Simulation summary

PbP7 (P21/c); r²SCAN; volume of the conventional unit cell 721.3 Å³; number of formula units Z 4
P$_{6}$SeSi$_{3}$W$_{2}$ (P3m1); rev-vdW-DF2; unit cell volume (Z = 1) 226.1 Å³; volume per atom 18.84 Å³